With AMSET without the carriers' screening of phonons (r2SCAN's bands fitted to HSE06's, with spin-orbit coupling), we obtain for GeSi2S6 in C2/c a polar optical phonon (POP) fraction of intrinsic hole scattering at 600 K of 97 %, a ratio of the maximum p-type power factor along the best axis to the worst-axis power factor at the same carrier concentration (AMSET, 600 K) of 8.6, a doping-optimised p-type AMSET power factor along the most favourable axis at 600 K of 5.2 μW/(cm K²), a hole conductivity σp from AMSET (10¹⁹ holes/cm³, 600 K) of 5 S/cm and an AMSET-calculated mobility at 600 K for a hole concentration of 10¹⁹ cm⁻³ of 3 cm²/(V s).